Calculated properties

## Zn4TeSe3 [I-42m]
hybrid DFT (HSE06) results
magnetic moment: 0.00 μB/atom

## Al5PdCo2Ti2 [P4/mbm]
DFT (r2SCAN) results
bulk modulus: 149 GPa

## Nb3Ba2KO10 [P4/mmm]
r2SCAN with spin–orbit coupling results
valence spin splitting: 0.00 meV
valence spin splitting coefficient α: 0.00 eV Å
conduction spin splitting: 0.00 meV
conduction spin splitting coefficient α: 0.00 eV Å

## BaVO6I [P1]
DFT (r2SCAN) results
nearest neighbours (V–O): 1.66 Å
nearest neighbours (I–O): 1.82 Å
nearest neighbours (Ba–O): 2.69 Å